r2SCAN gives CrAlB (Cmcm) a conventional cell volume of 121.4 Å³ and a number of atoms in the cell of 12.

r2SCAN gives CaMg2Pd (Cmcm) a conventional cell volume (Z = 4) of 369.1 Å³.

PBEsol predicts that MgSc2GeO6 (P21/c) has a conventional cell volume (20 atoms) of 199.1 Å³.

PBEsol gives Au6In5Bi (R32) a conventional cell volume (hexagonal axes) of 807.2 Å³, a number of formula units Z of 3 and a volume per atom of 22.42 Å³.

PET-MAD-S 1.6 (machine-learned potential) gives LaAu4In2 (I4/mmm) a conventional cell volume of 296.2 Å³ and a number of formula units Z of 2.

PBEsol gives Ba2ZrTiN4 (P4mm) a conventional cell volume of 133.9 Å³ and a number of atoms in the cell of 8.

PET-OMAD-S (machine-learned potential) predicts that Ag2CdSiS2Se2 (Fmm2) has a conventional cell volume (Z = 4) of 742.0 Å³ and a volume per atom of 23.19 Å³.

PBEsol gives CaRhF6 (R-3) (remark: doubtful) a conventional cell volume (hexagonal axes, 24 atoms) of 370.8 Å³ and a volume per atom of 15.45 Å³.

r2SCAN+rVV10 predicts that Ta3Co2Si2Te2 (R3m) has a conventional cell volume (hexagonal axes) of 524.3 Å³ and a number of formula units Z of 3.

PBEsol gives Cd5OTe4 (I-4m2) a conventional cell volume of 583.8 Å³ and a number of atoms in the cell of 20.

MACE-MPA-0+D3(BJ) (machine-learned potential) predicts that Na2TaNbO6 (R-3) has a conventional cell volume (hexagonal axes) of 361.4 Å³ and a number of formula units Z of 3.

SevenNet-0 (machine-learned potential) gives CoPt2Ni3 (P-3m1) a conventional cell volume (6 atoms) of 76.05 Å³ and a volume per atom of 12.68 Å³.

PBE+U predicts that Cs3LaV2O8 (P21/m) has a conventional cell volume of 552.7 Å³, a number of atoms in the cell of 28 and a volume per atom of 19.74 Å³.

HSE06 predicts that FrAt (Pm-3m) has a conventional cell volume (Z = 1) of 110.8 Å³.

HSE06 predicts that CuCdAlTe3 (Cm) has a conventional cell volume of 360.4 Å³ and a number of formula units Z of 2.

PBE predicts that rock-salt YAs has a conventional cell volume (8 atoms) of 197.6 Å³ and a volume per atom of 24.70 Å³.

SOGGA predicts that CaGe (Cmcm) has a conventional cell volume of 190.9 Å³ and a number of formula units Z of 4.

PBE gives CeZrRe4 (P-3m1) a conventional cell volume of 219.8 Å³ and a number of atoms in the cell of 12.

r2SCAN predicts that m-HfO2 has a conventional cell volume (Z = 4) of 136.6 Å³.

PBE gives cubic perovskite CsCdCl3 a conventional cell volume (5 atoms) of 151.1 Å³.

SevenNet-l3i5 (machine-learned potential) predicts that MnSi (Pm-3m) has a conventional cell volume of 22.37 Å³ and a number of atoms in the cell of 2.

optB86b-vdW gives Tl3SbSe3 (R3m) a conventional cell volume (hexagonal axes, 21 atoms) of 657.5 Å³ and a volume per atom of 31.31 Å³.

HSE06 predicts that Mn3GaN (P4/mmm) (remark: not the ground state) has a conventional cell volume (5 atoms) of 69.48 Å³.

PBEsol gives TiTaSi4 (Amm2) a conventional cell volume of 171.2 Å³ and a number of formula units Z of 2.